First-principles data

Calculations on CuAu(101) on Ta3N5(011) (pseudobrookite structure) with r2SCAN+rVV10 (remark: this method failed its lab check) yield a work of interfacial separation per unit area of 1.34 J m⁻², a W$_{adh}$ (upper limit 2 × metal surface energy) of 1.34 J m⁻² and a wetting angle of 93 °.

Calculations on RaMn$_2$P$_2$ in I4/mmm, No. 139 with r2SCAN meta-GGA yield a ΔE$_{hull}$ of 0.0 meV/atom, a cohesive energy of 3.94 eV/atom, a volumetric mass density of 5.94 g cm⁻³ and a formation enthalpy with spin-orbit coupling of -0.999 eV/atom.

With r2SCAN+rVV10 with HSE06 band edges, we obtain for Pd(001) in contact with WO$_3$(010) an E$_c$ − E$_F$ at the interface of 0.110 eV.

With HSE06 hybrid DFT, we obtain for SrVSiO$_5$ in C2/c, No. 15 a highest V on-site moment magnitude within atom-centered spheres of 0.78 Bohr magnetons.

With r2SCAN meta-GGA, we obtain for Tl$_2$Cu$_2$PuS$_4$ in C2/m, No. 12 a ΔE$_{hull}$ of 0.0 meV/atom, a cohesive energy of 3.92 eV/atom, a volumetric mass density of 7.41 g cm⁻³ and a formation enthalpy with spin-orbit coupling of -0.891 eV/atom.

Calculations on ThCu$_2$Ge$_2$ in I4/mmm, No. 139 with r2SCAN meta-GGA yield a real part ε$_1$ of the complex permittivity for 633 nm light of 6.8 and an imaginary relative permittivity (2nk) at 633 nm of 20.

With r2SCAN+rVV10, we obtain for Tl$_2$TiBr$_6$ in Fm-3m, No. 225 a ΔE$_{hull}$ of 0.0 meV/atom, a cohesive energy of 3.27 eV/atom, a volumetric mass density of 5.83 g cm⁻³ and a formation enthalpy with spin-orbit coupling of -1.165 eV/atom.

With r2SCAN with HSE06 band edges, we obtain for a substitutional F atom in Si a donor level (+/0) above E$_v$ of 0.58 eV, a donor level (+/0) below E$_c$ of 0.56 eV, an acceptor level (0/-) above E$_v$ of 1.07 eV and an acceptor level (0/-) below E$_c$ of 0.07 eV.

With r2SCAN meta-GGA, we obtain for SrPo(BO$_3$)$_2$ in R-3, No. 148 a formation enthalpy of -2.35 eV/atom.

Calculations on Na6Be2O5 in P42/mnm with r2SCAN meta-GGA yield an oxygen 2p occupation number per atom of 5.2 and an occupied O 2p band center relative to the valence band maximum of -1.58 eV.

With r2SCAN meta-GGA, we obtain for La(SeO$_3$)F in P2$_1$/m, No. 11 an electron band mass of 2.90 m0.

With r2SCAN + SOC, we obtain for BaGaGeH in P3m1 (remark: The undoped crystal's own electrons and holes change the coefficient by 10 μV/K or more up to 10¹⁸ per cm³ at 600 K and up to 10¹⁹ at 900 K, and the second set's often at heavier doping and lower temperature too. Those values, of which some even have their sign reversed, hang on the gap, and on giving electrons and holes the same relaxation time. r2SCAN usually makes a gap too narrow. HSE06 gives these bands a gap of 0.81 eV) an intrinsic Seebeck coefficient at 300 K with DOS scattering of -851 μV/K, an intrinsic Seebeck coefficient at 600 K with DOS scattering of -432 μV/K and an intrinsic Seebeck coefficient at 900 K with DOS scattering of -294 μV/K.